Computed values

hexagonal SrIn2P2 [P6_3/mmc], Va_Sr defect, in the growth limit that most favours this defect by r²SCAN+rVV10 with HSE06 band edges (remark: further charges may be stable) => energy of formation for net charge -2 with the electron chemical potential at the VBM 1.50 eV
tetragonal TiAu4 [I4/m], -1.5% uniaxial deformation along [100] by PBEsol+DMFT => maximum long-time d-shell magnetic moment in the paramagnetic phase 0.363 μ_B, largest instantaneous d-electron local moment 1.688 μ_B, effective mass enhancement 1.298
hexagonal Y3NiPt2Zn3 [P-62m] by DFT-r2SCAN => SC transition temperature (mu star = 0.10) 2.9 K, SC transition temperature (mu star = 0.16) 1.2 K
hexagonal MnRuP [P-62m] by DFT-r2SCAN => free-carrier plasma frequency 3.03 eV, rms electron group velocity at EF 4.18 ×10⁵ m/s, ρλ 23.9 ×10⁻¹⁶ Ω m², lowest plasma frequency ωp 2.16 eV, largest principal plasma frequency 4.26 eV, ρλ product along the best axis 12.1 ×10⁻¹⁶ Ω m²
Zr2Ir [Pnma] by DFT-r2SCAN => Fermi-level density of states g(EF) in the presence of SOC 0.72 per eV per atom, spin-orbit-corrected cohesive energy E_coh 6.62 eV/atom
orthorhombic ordered Ta2.2Nb0.8B4 [Immm] by DFT-r2SCAN => unscreened free-carrier plasma energy ħω_p 5.89 eV, lowest bare plasma energy over all polarisations 5.40 eV, lowest-energy plasmon 23.35 eV, plasmonic FOM (−Re ε/Im ε) at 633 nm 0.11, solar absorptance αs (opaque) 39 %, visible transmittance T_vis at a film thickness of 10 nm 26 %
BeSnP2 [I-42d] by Boltzmann equation in r²SCAN => relative coherence contribution to the lattice thermal conductivity at room temperature (BTE, r2SCAN) 0.39 %, r2SCAN anisotropy ratio (max/min) of the lattice thermal conductivity κL at room temperature 1.12, smallest principal value of the lattice thermal conductivity tensor at room temperature calculated with the r²SCAN functional 33.05 W/mK, r2SCAN average phonon linewidth-to-frequency ratio at room temperature 0.3 %, directionally averaged lattice thermal conductivity κL at room temperature from the r2SCAN phonon BTE 35.66 W/mK
cubic BaCd [Pm-3m], (211) face by DFT-r2SCAN => electron work function 2.4 eV
rhombohedral Sc4NiCu2Ga [R-3m] by DFT-r2SCAN => C11 159 GPa, C12 77.2 GPa, C13 57.8 GPa, C33 178 GPa, C44 44.7 GPa, C14 -12.5 GPa
β′-CuZn, ε_biax = +0.75% in the (111) plane by PET-OMAD-S (machine-learned potential) (remark: without LO-TO splitting) => highest Γ-point phonon frequency 207 cm-1
orthorhombic HfZnGaAl [Pmmm] by DFT-r2SCAN => energy below which phonons contribute half of the electrical resistivity at 77 K 15 meV
rhombohedral Ag7SbSe6 [R3] by DFT-r2SCAN => C11 73.1 GPa, C12 42.6 GPa, C13 45.5 GPa, C33 75.0 GPa, C44 3.7 GPa, C14 4.8 GPa
ZnS0.875Se0.125–ZnS0.9375Te0.0625 heterointerface, (001) orientation, at the in-plane lattice constant of ZnS0.9375Te0.0625 by HSE06 with spin–orbit coupling => CBM of ZnS0.9375Te0.0625 relative to ZnS0.875Se0.125 -0.040 eV, VBM of ZnS0.875Se0.125 relative to ZnS0.9375Te0.0625 -0.265 eV, calculated band gap Eg of ZnS0.875Se0.125 3.168 eV, calculated band gap Eg of ZnS0.9375Te0.0625 2.862 eV
monoclinic AuAlS2 [C2/c] by r²SCAN+rVV10 shifted to the HSE06 gap => long-wavelength refractive index 2.20, optical dielectric constant 4.85, index of refraction at 589 nm 2.29, birefringence Δn at long wavelengths 0.319, birefringence at 589 nm 0.348, Abbe's number 19
tetragonal IrTaO4 [P-42_1m] by DFT-r2SCAN => bulk modulus 271 GPa
L12 PtPd3 by MS0 => average DOS within approximately ±0.2 eV of the Fermi level 1.651 states/eV per atom, avg. Fermi velocity vF 3.043 10⁵ m/s